tetragonal Mg₂Mn₂Ti (I4/mmm, no. 139) by DFT (r2SCAN) (remark: doubtful) => unit-cell volume 178.8 Å³, number of formula units Z 2